Simulation summary

* Cu4Tl2KRbTe4 (C2/m): r2SCAN lowest optical phonon frequency at Γ (imaginary shown as negative) 31.56 cm^-1
* CaH2 (001)/Y2SiO5 (10-1) stack: r2SCAN+rVV10 interfacial work of separation 1.41 J/m^2, shortest distance across the interface 2.19 Å, dipole-induced potential shift at the interface -0.267 eV
* Rb2PoBr2Cl4 (I4/m): r2SCAN+rVV10 barycentre of the filled part of the Cl 3p band referenced to the valence band edge Ev -1.67 eV
* Ir3TiZr2 (Immm): r2SCAN resistivity × MFP, worst axis 44.7 ×10⁻¹⁶ Ω m²